{"formula": "SrCr2PaO8", "sg": "I-4m2", "xc": "r²SCAN+U shifted to the HSE06 gap", "long-wavelength refractive index": 2.14, "high-frequency dielectric constant": 4.60, "index of refraction at 589 nm": 2.24, "optical anisotropy Δn in the long-wavelength limit": 0.150, "double refraction for 589 nm light": 0.163, "lowest photon energy with direct absorption coefficient α_dir ≥ 1 μm⁻¹ [eV]": 3.34}
{"formula": "MnIn2Cl4", "sg": "Pbam", "xc": "r²SCAN+U+rVV10 shifted to the HSE06 gap", "long-wavelength refractive index": 2.20, "high-frequency dielectric constant": 4.83, "index of refraction at 589 nm": 2.40, "optical anisotropy Δn in the long-wavelength limit": 0.078, "double refraction for 589 nm light": 0.300, "lowest photon energy with direct absorption coefficient α_dir ≥ 1 μm⁻¹ [eV]": 2.33}